First-principles data

When Sc4In2O9 (space group P-3c1) is calculated with r²SCANh, of the electrons alone, at long wavelengths, the refractive index anisotropy (Δn) is 0.059 and the index of refraction is 2.026.